DFT results

| crystal | symmetry | case | functional | work function φ [eV] |
|---|---|---|---|---|
| ScNa4As(1 1 0) surface | P4/nmm | - | DFT-r2SCAN | 2.89 |
| Mn2Ge(10-10) surface | P6_3/mmc | terminated by a half-occupied layer of MnGe over MnGe and 2 Mn | DFT-r2SCAN | 4.27 |
| antiperovskite AlCe3C(1 1 0) surface | - | terminated by CeAlC over 2 Ce | DFT-r2SCAN | 2.82 |
| Cs5Cd2Tl11 | Amm2 | (010) surface, ending in half a plane of Cs over half a plane of Cs and 2 Tl | DFT-r2SCAN | 1.68 |
| Ga2Mn5N(0 1 0) surface | Cmmm | - | DFT-r2SCAN | 3.68 |
| CoSc2Si2(0 0 1) surface | C2/m | terminated by Sc over Si | DFT-r2SCAN | 3.50 |
| Pd2EuP2(1 0 1) surface | I4/mmm | terminated by Eu over Pd | DFT-r2SCAN | 1.85 |
| Fe8Co | I4/mmm | (310) surface | DFT-r2SCAN | 4.00 |
| Zn3Y2(1 7 0) surface | Cmcm | - | DFT-r2SCAN | 3.60 |
| stannite Cu2CdSnS4 | I-42m | (110) surface, ending in Cu2S2 over CdSnS2 | DFT-r2SCAN | 5.69 |
| β′-ZnAg(1 1 1) surface | Pm-3m | terminated by a half-occupied layer of Zn over Ag | DFT-r2SCAN | 4.33 |
| AgLa2O4(1 0 3) surface | I4/mmm | - | DFT-r2SCAN | 4.76 |